Simulation summary

rhombohedral Al₃GaHf₂ (space group R3̄m) by PBEsol => conventional cell volume (hexagonal axes) 300.7 Å³, number of formula units Z 3, volume per atom 16.71 Å³
GeC3 (space group P-4m2) by LDA => unit cell volume (4 atoms) 33.97 Å³, volume per atom 8.493 Å³
TiMo6Se8 (space group P-1) by r²SCAN+rVV10 => unit cell volume 305.7 Å³, number of formula units Z 1
monoclinic Cr₃Se₄ by MACE-MPA-0 (machine-learned potential) => unit cell volume (Z = 2) 282.8 Å³
hexagonal CaSnZn (space group P6₃/mmc) by PBEsol => volume of the unit cell (6 atoms) 142.3 Å³
monoclinic Fe₆Sn (space group C2/m) by PET-OMat-S (machine-learned potential) => conventional cell volume (Z = 2) 179.0 Å³
tetragonal PdPt₂ (space group I4/mmm) by HSE06 => volume of the conventional unit cell 89.91 Å³, number of formula units Z 2
Mg3BN3 (space group P63/m) by r2SCAN => cell volume V (14 atoms) 141.1 Å³, volume per atom 10.08 Å³
stannite-type Cu₂SiTe₄Zn by PET-OMat-S (machine-learned potential) => cell volume 436.2 Å³, number of atoms in the cell 16
tetragonal Al₂CuNi₃ (space group P4/mmm) by LDA => cell volume V (Z = 1) 66.45 Å³
tetragonal Pb₄PdPt (space group P4/mmm) by PET-OMAD-S (machine-learned potential) => unit cell volume 150.6 Å³, number of formula units Z 1, volume per atom 25.09 Å³
tetragonal AuCuZn₂ (space group I4̄m2) by r2SCAN => cell volume 112.7 Å³, number of atoms in the cell 8
Sc4Ga3N7 (space group R-3m) by PET-OMat-S (machine-learned potential) => volume of the unit cell (hexagonal axes, 42 atoms) 453.3 Å³, volume per atom 10.79 Å³
tetragonal Cd₃S₅Zn₂ (space group I4̄m2) by PET-OMAD-S (machine-learned potential) => unit-cell volume 447.9 Å³, number of formula units Z 2
WIr2Al8 (space group Immm) by PBEsol => unit-cell volume 330.5 Å³, number of atoms in the cell 22, volume per atom 15.02 Å³
PtPdSe3S (space group P21) by rev-vdW-DF2 => volume of the conventional unit cell (Z = 2) 260.5 Å³